DFT results

Q: What does DFT (r2SCAN) give for InBiC3N6 (space group R3c)?
A: The cell volume V (hexagonal axes) is 1043 Å³, the number of atoms in the cell is 66 and the volume per atom is 15.80 Å³.

Q: What does HISS give for AgCu2AsS4 (space group I-42m, #121)?
A: The unit cell volume is 313.5 Å³ and the number of formula units Z is 2.